{"compound": "LiScO₂ (lithium scandium oxide)", "space_group": "I4₁/amd, tetragonal", "method": "HSE06 hybrid DFT", "cell volume V [Å³]": 162.2, "number of atoms in the cell": 16}
{"compound": "cubic BaTiO3", "space_group": "Pm-3m", "method": "DFT-LDA", "unit cell volume [Å³]": 61.42, "number of atoms in the cell": 5}
{"compound": "ScTaN₂", "space_group": "P6₃/mmc, hexagonal", "method": "DFT (PBEsol)", "volume of the unit cell [Å³]": 84.64, "number of formula units Z": 2}
{"compound": "Ga₄TeSe₂S", "space_group": "Pm, monoclinic", "method": "DFT-LDA", "unit cell volume (8 atoms) [Å³]": 197.7}
{"compound": "Cs₄WTeO₆", "space_group": "P3, trigonal", "method": "DFT-LDA", "volume of the conventional unit cell (12 atoms) [Å³]": 299.7}
{"compound": "AgTe₂Se", "space_group": "I4/mmm, tetragonal", "method": "PET-OMAD-S (machine-learned potential)", "unit cell volume [Å³]": 200.0, "number of atoms in the cell": 8, "volume per atom [Å³]": 25.00}
{"compound": "Hf₂ZrSnSe₈", "space_group": "R3m, rhombohedral", "method": "DFT (PBE)", "unit cell volume (hexagonal axes, Z = 3) [Å³]": 897.2, "volume per atom [Å³]": 24.92}
{"compound": "Rb2K2BeAsP", "space_group": "R3m", "method": "PET-OMAD-S (machine-learned potential)", "unit cell volume (hexagonal axes) [Å³]": 722.8, "number of atoms in the cell": 21, "volume per atom [Å³]": 34.42}
{"compound": "Rb₂PmSmTe₄", "space_group": "P2/m, monoclinic", "method": "r2SCAN+rVV10", "conventional cell volume (Z = 1) [Å³]": 305.2}
{"compound": "BaPt₃In₂", "space_group": "P6/mmm, hexagonal", "method": "r2SCAN meta-GGA", "volume of the conventional unit cell [Å³]": 130.3, "number of atoms in the cell": 6, "volume per atom [Å³]": 21.71}
{"compound": "Mg₃CdO₄", "space_group": "Cm, monoclinic", "method": "r2SCAN meta-GGA", "cell volume V [Å³]": 206.2, "number of formula units Z": 2}
{"compound": "Nb₂GeAs₃", "space_group": "P4̄m2, tetragonal", "method": "PET-MAD-S 1.6 (machine-learned potential)", "unit cell volume [Å³]": 104.3, "number of formula units Z": 1}